Calculated properties

Ti3MnCo4 (R-3m) by r²SCAN -> plasma frequency 3.03 eV, Fermi velocity v_F (rms) 3.32 ×10⁵ m/s, resistivity–mean free path product (ρλ) 19.8 ×10⁻¹⁶ Ω m², minimum unscreened plasma frequency 3.02 eV, maximum plasma energy ħω_p 3.05 eV, ρ_0λ along the best axis 19.2 ×10⁻¹⁶ Ω m²
CaNiRh (Imma) by r²SCAN -> plasma frequency 3.23 eV, Fermi velocity v_F (rms) 3.34 ×10⁵ m/s, resistivity–mean free path product (ρλ) 16.9 ×10⁻¹⁶ Ω m², minimum unscreened plasma frequency 2.93 eV, maximum plasma energy ħω_p 3.59 eV, ρ_0λ along the best axis 15.8 ×10⁻¹⁶ Ω m²
Sc2Pd3In2 (R-3m) by r²SCAN -> plasma frequency 3.21 eV, Fermi velocity v_F (rms) 4.76 ×10⁵ m/s, resistivity–mean free path product (ρλ) 25.3 ×10⁻¹⁶ Ω m², minimum unscreened plasma frequency 2.80 eV, maximum plasma energy ħω_p 3.89 eV, ρ_0λ along the best axis 18.8 ×10⁻¹⁶ Ω m²
CaYCu2Si4 (Amm2) by r²SCAN -> plasma frequency 3.92 eV, Fermi velocity v_F (rms) 6.68 ×10⁵ m/s, resistivity–mean free path product (ρλ) 23.1 ×10⁻¹⁶ Ω m², minimum unscreened plasma frequency 2.39 eV, maximum plasma energy ħω_p 4.63 eV, ρ_0λ along the best axis 17.5 ×10⁻¹⁶ Ω m²
Ba3Au2As4 (C2/m) by r2SCAN+rVV10 -> plasma frequency 1.57 eV, Fermi velocity v_F (rms) 5.42 ×10⁵ m/s, resistivity–mean free path product (ρλ) 121 ×10⁻¹⁶ Ω m², minimum unscreened plasma frequency 0.46 eV, maximum plasma energy ħω_p 2.03 eV, ρ_0λ along the best axis 75.1 ×10⁻¹⁶ Ω m²
LaYMg (I4mm) by r²SCAN -> plasma frequency 2.69 eV, Fermi velocity v_F (rms) 3.22 ×10⁵ m/s, minimum unscreened plasma frequency 2.18 eV, maximum plasma energy ħω_p 2.92 eV, ρ_0λ along the best axis 20.0 ×10⁻¹⁶ Ω m²
Cr2NiPt5 (Pbam) by r²SCAN -> plasma frequency 3.68 eV, Fermi velocity v_F (rms) 3.10 ×10⁵ m/s, resistivity–mean free path product (ρλ) 13.1 ×10⁻¹⁶ Ω m², minimum unscreened plasma frequency 3.40 eV, maximum plasma energy ħω_p 3.82 eV, ρ_0λ along the best axis 11.9 ×10⁻¹⁶ Ω m²
Ca2ScPd9 (P4/mmm) by r²SCAN -> plasma frequency 4.02 eV, Fermi velocity v_F (rms) 3.87 ×10⁵ m/s, resistivity–mean free path product (ρλ) 14.5 ×10⁻¹⁶ Ω m², minimum unscreened plasma frequency 3.87 eV, maximum plasma energy ħω_p 4.10 eV, ρ_0λ along the best axis 14.3 ×10⁻¹⁶ Ω m²
Sc2CrC3 (Pbam) by r²SCAN -> plasma frequency 2.72 eV, Fermi velocity v_F (rms) 3.08 ×10⁵ m/s, resistivity–mean free path product (ρλ) 21.4 ×10⁻¹⁶ Ω m², minimum unscreened plasma frequency 1.74 eV, maximum plasma energy ħω_p 3.91 eV, ρ_0λ along the best axis 10.9 ×10⁻¹⁶ Ω m²
Sr2CaNbO6 (C2/m) by r²SCAN -> plasma frequency 0.89 eV, Fermi velocity v_F (rms) 0.88 ×10⁵ m/s, resistivity–mean free path product (ρλ) 60.2 ×10⁻¹⁶ Ω m², minimum unscreened plasma frequency 0.75 eV, maximum plasma energy ħω_p 1.01 eV, ρ_0λ along the best axis 47.1 ×10⁻¹⁶ Ω m²
ZrTi4Ga2 (Cmmm) by r²SCAN -> plasma frequency 2.93 eV, Fermi velocity v_F (rms) 3.02 ×10⁵ m/s, resistivity–mean free path product (ρλ) 18.5 ×10⁻¹⁶ Ω m², minimum unscreened plasma frequency 1.78 eV, maximum plasma energy ħω_p 3.92 eV, ρ_0λ along the best axis 10.4 ×10⁻¹⁶ Ω m²
Mg4ZrNb3N8 (R-3m) by r²SCAN -> plasma frequency 4.36 eV, Fermi velocity v_F (rms) 5.49 ×10⁵ m/s, resistivity–mean free path product (ρλ) 14.8 ×10⁻¹⁶ Ω m², minimum unscreened plasma frequency 2.61 eV, maximum plasma energy ħω_p 5.01 eV, ρ_0λ along the best axis 11.3 ×10⁻¹⁶ Ω m²
Sr8In2Sn (C2/m) by r²SCAN -> plasma frequency 1.49 eV, Fermi velocity v_F (rms) 3.14 ×10⁵ m/s, resistivity–mean free path product (ρλ) 73.5 ×10⁻¹⁶ Ω m², minimum unscreened plasma frequency 1.29 eV, maximum plasma energy ħω_p 1.67 eV, ρ_0λ along the best axis 62.9 ×10⁻¹⁶ Ω m²
Ni4CdP3 (Imm2) by r²SCAN -> plasma frequency 3.74 eV, Fermi velocity v_F (rms) 4.03 ×10⁵ m/s, resistivity–mean free path product (ρλ) 15.7 ×10⁻¹⁶ Ω m², minimum unscreened plasma frequency 3.24 eV, maximum plasma energy ħω_p 4.55 eV, ρ_0λ along the best axis 11.6 ×10⁻¹⁶ Ω m²
HfMoN (P4/nmm) by r²SCAN -> plasma frequency 4.92 eV, Fermi velocity v_F (rms) 5.94 ×10⁵ m/s, resistivity–mean free path product (ρλ) 13.0 ×10⁻¹⁶ Ω m², minimum unscreened plasma frequency 4.37 eV, maximum plasma energy ħω_p 5.17 eV, ρ_0λ along the best axis 12.0 ×10⁻¹⁶ Ω m²
Ni2Pt4Cu5 (P2/m) by r²SCAN -> plasma frequency 4.04 eV, Fermi velocity v_F (rms) 3.60 ×10⁵ m/s, resistivity–mean free path product (ρλ) 12.0 ×10⁻¹⁶ Ω m², minimum unscreened plasma frequency 2.16 eV, maximum plasma energy ħω_p 5.82 eV, ρ_0λ along the best axis 6.07 ×10⁻¹⁶ Ω m²